compound; symmetry; theory; result
orthorhombic Ba2Ag2ZnO2Se2; #64; r2SCAN+SOC; S_undoped(900 K) with DOS scattering -805 μV K⁻¹
tetragonal LaYS2F2; #99; r2SCAN+SOC; S_undoped(900 K) with DOS scattering -972 μV K⁻¹
monoclinic Sc2S3; #12; r2SCAN+SOC; "S_undoped(600 K) with DOS scattering -228 μV K⁻¹; S_undoped(900 K) with DOS scattering -208 μV K⁻¹"
rhombohedral K3SbSe4; #161; r2SCAN+SOC; S_undoped(900 K) with DOS scattering -782 μV K⁻¹